Simulation summary

La5S8Tl (I-4, tetragonal) by r²SCAN → elastic constant (C11) 119 GPa, elastic constant (C12) 34.7 GPa, elastic constant (C13) 40.2 GPa, elastic constant (C33) 133 GPa, elastic constant (C44) 30.9 GPa, elastic constant (C66) 19.3 GPa
MnTaTi3 (C2/m, monoclinic) by r²SCAN → resistivity times mean free path along worst axis 19.9 ×10⁻¹⁶ Ω m²
IrO2(110) (P42/mnm)/BaTiO3(100) (Amm2) contact by r2SCAN+rVV10 with HSE06 band edges (remark: this method failed a lab check: a barrier's change between two metals on one substrate) → electron barrier 1.40 eV, hole barrier 2.11 eV
La2NiRh4Ge3 (P-4m2) by r²SCAN → quadrupole coupling size (Ni) 1.02 MHz, highest NQR line (Ni) 0.509 MHz